Computed values

rock-salt RbI [No. 225]
functional: r²SCAN+rVV10
convex hull distance ΔE_hull: 0.0 meV per atom
cohesive energy E_c: 2.85 eV atom⁻¹
ρ: 3.62 g/cm3
formation energy per atom including spin-orbit coupling: -1.697 eV atom⁻¹
measured: cohesive energy = 123.6 kcal/mol, or 2.68 eV per atom, density = 3.55 g/cm³ (cubic, 298 K), formation enthalpy = -334 kJ/mol (cubic, 298 K)

YAgTe2O8 [No. 82]
functional: r²SCAN
convex hull distance ΔE_hull: 75 meV per atom
cohesive energy E_c: 4.33 eV atom⁻¹
ρ: 6.09 g/cm3
formation energy per atom including spin-orbit coupling: -1.468 eV atom⁻¹

C12H20S6 [No. 88]
functional: r²SCAN+rVV10
convex hull distance ΔE_hull: 104 meV per atom
cohesive energy E_c: 4.21 eV atom⁻¹
ρ: 1.51 g/cm3

Cu2NiF6 [No. 15]
functional: r²SCAN+U
convex hull distance ΔE_hull: 87 meV per atom
ρ: 4.81 g/cm3

RbLiPu2S4 [Cmcm]
functional: r²SCAN
convex hull distance ΔE_hull: 0.0 meV per atom
cohesive energy E_c: 4.53 eV atom⁻¹
ρ: 5.79 g/cm3
formation energy per atom including spin-orbit coupling: -1.933 eV atom⁻¹

Ba2V2OSe2F2 [No. 139]
functional: r²SCAN
convex hull distance ΔE_hull: 2 meV per atom
cohesive energy E_c: 5.23 eV atom⁻¹
ρ: 5.69 g/cm3

AlSbO4 [No. 65]
functional: r²SCAN
convex hull distance ΔE_hull: 8 meV per atom
cohesive energy E_c: 5.22 eV atom⁻¹
ρ: 5.77 g/cm3
formation energy per atom including spin-orbit coupling: -2.299 eV atom⁻¹

AlCm3S6 [Cmc21]
functional: r²SCAN
convex hull distance ΔE_hull: 0.0 meV per atom
cohesive energy E_c: 5.30 eV atom⁻¹
ρ: 6.63 g/cm3
total moment μ_tot: 0.00 μB per formula unit
formation energy per atom including spin-orbit coupling: -2.014 eV atom⁻¹

Ce2Te5 [No. 63]
functional: r²SCAN+rVV10
convex hull distance ΔE_hull: 2 meV per atom
cohesive energy E_c: 4.35 eV atom⁻¹
ρ: 6.96 g/cm3
formation energy per atom including spin-orbit coupling: -1.313 eV atom⁻¹

Li2CeAcSe4 [P2/m]
functional: r²SCAN+rVV10
convex hull distance ΔE_hull: 66 meV per atom
cohesive energy E_c: 4.69 eV atom⁻¹
ρ: 5.50 g/cm3
formation energy per atom including spin-orbit coupling: -1.911 eV atom⁻¹

NaLiCO3 [No. 189]
functional: r²SCAN
convex hull distance ΔE_hull: 13 meV per atom
cohesive energy E_c: 5.07 eV atom⁻¹
ρ: 2.26 g/cm3

Na3SbO(PO4)2 [No. 19]
functional: r²SCAN
convex hull distance ΔE_hull: 0.0 meV per atom
cohesive energy E_c: 4.77 eV atom⁻¹
ρ: 3.28 g/cm3
formation energy per atom including spin-orbit coupling: -2.226 eV atom⁻¹

In2AlF9 [No. 150]
functional: r²SCAN
convex hull distance ΔE_hull: 27 meV per atom
cohesive energy E_c: 4.49 eV atom⁻¹
ρ: 3.85 g/cm3

Ca3Fe2Mo2O12 [P1]
functional: r²SCAN+U
convex hull distance ΔE_hull: 101 meV per atom
ρ: 4.56 g/cm3

Mg2NH [No. 141]
functional: r²SCAN
convex hull distance ΔE_hull: 0.0 meV per atom
cohesive energy E_c: 3.37 eV atom⁻¹
ρ: 2.47 g/cm3

CuSnF6 [No. 15]
functional: r²SCAN+U
convex hull distance ΔE_hull: 7 meV per atom
ρ: 4.82 g/cm3
formation energy per atom including spin-orbit coupling: -2.400 eV atom⁻¹

BaRh2O4 [Pmmn]
functional: r²SCAN
convex hull distance ΔE_hull: 1 meV per atom
cohesive energy E_c: 5.04 eV atom⁻¹
ρ: 6.73 g/cm3

Am3O4Br [No. 63]
functional: r²SCAN
convex hull distance ΔE_hull: 0.0 meV per atom
cohesive energy E_c: 5.49 eV atom⁻¹
ρ: 9.60 g/cm3
formation energy per atom including spin-orbit coupling: -3.097 eV atom⁻¹

Ba2ZnSb2 [No. 36]
functional: r²SCAN+rVV10
convex hull distance ΔE_hull: 61 meV per atom
cohesive energy E_c: 3.36 eV atom⁻¹
ρ: 5.39 g/cm3
formation energy per atom including spin-orbit coupling: -1.016 eV atom⁻¹

Ba6RhAs2I3 [No. 12]
functional: r²SCAN+rVV10
convex hull distance ΔE_hull: 0.0 meV per atom
cohesive energy E_c: 3.97 eV atom⁻¹
ρ: 5.08 g/cm3
formation energy per atom including spin-orbit coupling: -1.491 eV atom⁻¹

C4H11N9O8 [No. 2]
functional: r²SCAN+rVV10
convex hull distance ΔE_hull: 342 meV per atom
cohesive energy E_c: 4.25 eV atom⁻¹
ρ: 1.77 g/cm3

CaMg2MoN4 [No. 31]
functional: r²SCAN
convex hull distance ΔE_hull: 1 meV per atom
cohesive energy E_c: 4.86 eV atom⁻¹
ρ: 3.58 g/cm3

Sr2Fe3Sb(PO4)6 [R3]
functional: r²SCAN+U
convex hull distance ΔE_hull: 0.0 meV per atom
ρ: 3.75 g/cm3
formation energy per atom including spin-orbit coupling: -2.453 eV atom⁻¹

Cu2C5NH4SCl [No. 7]
functional: r²SCAN
convex hull distance ΔE_hull: 238 meV per atom
cohesive energy E_c: 4.68 eV atom⁻¹
ρ: 2.61 g/cm3